Computed values

Compound; Method; Effective valence band density of states (300 K) [per cm³]; ΔE to next VB (same spin) [eV]; Absolute energy difference between the majority- and minority-spin VBMs [eV]
ordered inverse spinel Mg2MnO4; r2SCAN+U; 2.3e+20; 0.01; 0.26